Simulation summary

Al2O3 glass, Os incorporated on the Al site (Os_Al), site-averaged
functional: HSE
remark: this method missed its lab check; a learned potential made the glass
vertical defect level above E_v, charge state +3 to +2: 1.63 eV
E_CBM − ε_vert(+3→+2): 3.83 eV
vertical defect level above E_v, charge state +2 to +1: 2.96 eV
E_CBM − ε_vert(+2→+1): 2.50 eV
vertical defect level above E_v, charge state +1 to +2: 0.43 eV
E_CBM − ε_vert(+1→+2): 5.03 eV